Computed values

Calculations on the (116) face of tetragonal Pt₇SnSi₂ in I4/mmm with DFT (r2SCAN) (remark: on (116), next to Pt) yield a H₂S dissociation barrier relative to the adsorbed molecule at the r2SCAN level of 0.01 eV, a r2SCAN transition-state energy for H₂S dissociation of -0.979 eV and an EFS(H₂S dissociation, adjacent fragments, r²SCAN) of -1.65 eV.
Calculations on the (31-1) surface of Pd6Au3Ga in P21/m with DFT (r2SCAN) (remark: on (31−1), next to Pd) yield a H₂S dissociation barrier relative to the adsorbed molecule at the r2SCAN level of 0.13 eV and a r2SCAN transition-state energy for H₂S dissociation of -0.725 eV.